| crystal | space group | system | method | electronic DOS in a window of about ±0.2 eV centered on the Fermi energy [states/eV per atom] | spin polarization near E_F [%] | highest spin moment of any atom [μB] |
|---|---|---|---|---|---|---|
| cubic strontium lanthanum cobalt hydride SrLaCoH₆ | F4̄3m, no. 216 | (110)-oriented surface, t_film = 7.7 Å | DFT (PBEsol) | 0.387 | 43.54 | 0.279 |